Within DFT-HSE06, the point defect Si<sub>N</sub> in c-zirconium(IV) nitride (space group I-43d) (remark: further charges may be stable) is found to have a transition level ε(3+/1+) measured from the VBM of 1.08 eV, a transition level ε(3+/1+) measured down from the CBM of 0.48 eV, a transition level ε(1+/1-) measured from the VBM of 1.37 eV and a transition level ε(1+/1-) measured down from the CBM of 0.19 eV.
tetragonal CaGa<sub>2</sub>Te<sub>4</sub> (space group I422) was studied in r2SCAN and r2SCAN+rVV10, where its highest polar longitudinal optical phonon frequency equals 224 cm⁻¹.
The H<sub>i</sub>–V<sub>Zn</sub> complex in zinc selenide (ZnSe) was studied in DFT-r2SCAN, where its binding energy of the complex (V<sub>Zn</sub>′′ + H<sub>i</sub><sup>•</sup> ⇌ (V<sub>Zn</sub>–H<sub>i</sub>)′, > 0 is attractive) equals 1.79 eV.
Within r2SCAN+SOC, conduction electrons in tetragonal palladium sulfide (remark: The undoped crystal's own electrons and holes change the coefficient by 10 μV/K or more up to 10¹⁸ per cm³ at 300 K, up to 10¹⁹ at 600 K and up to 10²⁰ at 900 K, and the second set's often at heavier doping and lower temperature too. Those values hang on the gap, and on giving electrons and holes the same relaxation time. r2SCAN usually makes a gap too narrow. HSE06 gives these bands a gap of 0.87 eV) is found to have a Seebeck coefficient (1e+18 cm⁻³ doping, 900 K) of -103 uV/K, a Seebeck coefficient (1e+19 cm⁻³ doping, 900 K) of -107 uV/K and a Seebeck coefficient (1e+20 cm⁻³ doping, 900 K) of -123 uV/K.